DFT results

We ran PBEsol on tetragonal Ca1 Ga1 Rh1 (P4/nmm, tetragonal) and found that its volume of the unit cell (6 atoms) is 123.6 Å³. We ran MS1 on cubic Cu4 Li1 Nb1 (F-43m, cubic) and found that its volume of the unit cell (Z = 4) is 309.2 Å³ and its volume per atom is 12.88 Å³.